Calculations on orthorhombic Sr2(VO)3(SeO3)5 (space group No. 62) with r²SCAN yield a spin moment of vanadium of 0.70 μB.